First-principles data

- KCuNpS3(001) slab (Cmcm), top layer S, then Np, from the bulk band edges: DFT (r2SCAN) surface ionization potential (IP) 5.3 eV
- HfFeIrIn (F-43m), -2.4% biaxial strain in the (110) plane: OFR2 cell volume per atom 15 Å3/atom
- Lu2Si2Se7 (C2/m): WC formation energy -0.8 eV atom⁻¹
- Ca6AgAu (I4/mmm): DFT (r2SCAN) (remark: metallic, and in good metals electrons carry most of the heat) ratio of bulk modulus to shear modulus 2.09, compressional wave velocity 3.52 km s⁻¹, shear sound velocity 1.90 km s⁻¹, mean sound velocity vm 2.13 km s⁻¹, TD 197 K, minimum lattice thermal conductivity 0.40 W/(m·K)